Simulation summary

Q: What does GGA-PBE give for Ca2HfSnO6 [I4/m]?
A: The unit-cell volume is 261.7 Å³ and the number of formula units Z is 2.

Task: estimate the rVV10 result for trigonal PtHfSe3Te [P3m1, no. 156].
Answer: unit-cell volume 153.6 Å³ and number of formula units Z 1

Task: estimate the PBE+D3(BJ) result for hexagonal tantalum(IV) selenide [P63/mmc, no. 194].
Answer: unit-cell volume (6 atoms) 128.9 Å³ and volume per atom 21.48 Å³

Task: estimate the GGA-PBEsol result for rhombohedral LiAgCl2 [R-3m, no. 166].
Answer: unit-cell volume (hexagonal axes, Z = 3) 221.4 Å³ and volume per atom 18.45 Å³

Task: estimate the r²SCAN result for Ag2CuSnSe4 [I-42m].
Answer: unit-cell volume (16 atoms) 406.3 Å³

Q: What does r²SCAN give for orthorhombic Mn3TlO6 [Cmcm, no. 63]?
A: The unit-cell volume (Z = 4) is 577.2 Å³.

Q: What does r²SCAN give for orthorhombic PdPtGe2 [Pmn21, no. 31]?
A: The unit-cell volume is 130.3 Å³ and the number of atoms in the cell is 8.

Q: What does BEEF-vdW give for trigonal CdPb2Se2Te [P3m1, no. 156]?
A: The unit-cell volume is 182.4 Å³, the number of atoms in the cell is 6 and the volume per atom is 30.40 Å³.

Task: estimate the GGA-PBEsol result for rhombohedral Zn2Cd2S3Se [R3m, no. 160].
Answer: unit-cell volume (hexagonal axes) 544.5 Å³, number of formula units Z 3 and volume per atom 22.69 Å³

Q: What does GGA-PBEsol give for tetragonal Al2IrRhBa [I-4m2, no. 119]?
A: The unit-cell volume (10 atoms) is 201.5 Å³.

Task: estimate the PET-OMat-S+D3(BJ) (machine-learned potential) result for trigonal Cd2BeSe3 [P3m1, no. 156].
Answer: unit-cell volume (Z = 2) 293.1 Å³

Q: What does LDA give for cubic dimagnesium silicide?
A: The unit-cell volume (12 atoms) is 245.3 Å³ and the volume per atom is 20.44 Å³.

Q: What does r²SCAN give for CaYSi2 [Cmcm]?
A: The unit-cell volume (16 atoms) is 369.0 Å³ and the volume per atom is 23.06 Å³.

Task: estimate the r²SCAN result for tetragonal Sn2Rh [I4/mcm, no. 140].
Answer: unit-cell volume (12 atoms) 236.6 Å³

Q: What does SevenNet-0 (machine-learned potential) give for YLuO3 [R-3c]?
A: The unit-cell volume (hexagonal axes) is 424.0 Å³ and the number of atoms in the cell is 30.

Task: estimate the r²SCAN result for hexagonal Ru3Mo [P-6m2, no. 187].
Answer: unit-cell volume (4 atoms) 56.08 Å³ and volume per atom 14.02 Å³

Task: estimate the HSEsol result for tetragonal CuSrAsF [P4/nmm, no. 129].
Answer: unit-cell volume (8 atoms) 141.1 Å³

Task: estimate the revPBE result for rhombohedral GaBiO3 [R-3, no. 148] (remark: doubtful: it relaxed to a cell whose proportions differ from the given one's by over 8%).
Answer: unit-cell volume (hexagonal axes) 445.6 Å³ and number of atoms in the cell 30

Q: What does PET-OMat-S (machine-learned potential) give for monoclinic AlAuIr3B7 [Pm, no. 6]?
A: The unit-cell volume (12 atoms) is 128.3 Å³.

Task: estimate the r²SCAN-L result for cubic FeBaO3 [Pm-3m, no. 221].
Answer: unit-cell volume 60.73 Å³ and number of atoms in the cell 5

Task: estimate the r²SCAN result for Zn3Zr2TiN6 [C2/m].
Answer: unit-cell volume 268.9 Å³ and number of formula units Z 2

Task: estimate the r²SCAN result for ZrPt3Zn2 [P-3m1].
Answer: unit-cell volume 190.6 Å³, number of formula units Z 2 and volume per atom 15.88 Å³

Task: estimate the GGA-PBE result for tetragonal Zr2LaNaO6 [I-42m, no. 121].
Answer: unit-cell volume (Z = 2) 274.4 Å³

Task: estimate the r²SCAN result for SrNiSn [Pnma].
Answer: unit-cell volume (12 atoms) 276.0 Å³ and volume per atom 23.00 Å³

Task: estimate the SevenNet-l3i5+D3(BJ) (machine-learned potential) result for A-type yttrium sesquioxide.
Answer: unit-cell volume 68.20 Å³ and number of atoms in the cell 5

Task: estimate the r²SCAN result for monoclinic CuPt5Y4 [C2/m, no. 12].
Answer: unit-cell volume (20 atoms) 403.6 Å³

Q: What does GGA-PBEsol give for Bi2Te3-type indium sesquitelluride?
A: The unit-cell volume (hexagonal axes) is 455.1 Å³, the number of atoms in the cell is 15 and the volume per atom is 30.34 Å³.

Task: estimate the r²SCAN+rVV10 result for monoclinic B3N3I2 [Cm, no. 8].
Answer: unit-cell volume 557.4 Å³ and number of atoms in the cell 32

Task: estimate the GFN1-xTB (tight binding) result for trigonal Sn4CGe3 [P3m1, no. 156].
Answer: unit-cell volume 192.3 Å³ and number of formula units Z 1

Task: estimate the HISS result for TiAu4 [I4/m].
Answer: unit-cell volume 167.9 Å³, number of formula units Z 2 and volume per atom 16.79 Å³

Task: estimate the GGA-PBEsol result for monoclinic Co2AsS3 [P21, no. 4].
Answer: unit-cell volume 161.0 Å³ and number of atoms in the cell 12

Q: What does HSE06 give for hexagonal RuLi3 [P63/mmc, no. 194] (remark: doubtful)?
A: The unit-cell volume is 112.2 Å³ and the number of atoms in the cell is 8.